Calculated properties

- platinum selenide PtSe (#131): r²SCAN unit cell volume 86.88 Å³, number of atoms in the cell 4
- GeB4O7 (#31): HSE unit cell volume 202.3 Å³, number of atoms in the cell 24, volume per atom 8.430 Å³